SnGeSe2 [Pmc21] by r2SCAN+rVV10 → unit-cell volume (8 atoms) 202.4 Å³, volume per atom 25.30 Å³
Ti3Nb2Mn5 [P4/mmm] by r²SCAN → cell volume V (10 atoms) 139.0 Å³
tetragonal Sr2Bi intermetallic [#139] by PET-MAD-S 1.6 (machine-learned potential) → volume of the conventional unit cell (12 atoms) 469.6 Å³
rhombohedral lead(IV) sulfide (PbS2) [#166] by r2SCAN+rVV10 → volume of the unit cell (hexagonal axes) 223.7 Å³, number of atoms in the cell 9
tetragonal Hf4FeIr3 intermetallic [#139] by SevenNet-0 (machine-learned potential) → unit cell volume 277.0 Å³, number of formula units Z 2
Mn2SnGe [P21/m] by r²SCAN → volume of the conventional unit cell 1472 Å³, number of formula units Z 20, volume per atom 18.40 Å³
NbIn3 [I4/mmm] by r²SCAN → unit-cell volume 166.2 Å³, number of formula units Z 2
tetragonal CoNi4 intermetallic [#87] by MEAM (force field) → volume of the unit cell (Z = 2) 109.8 Å³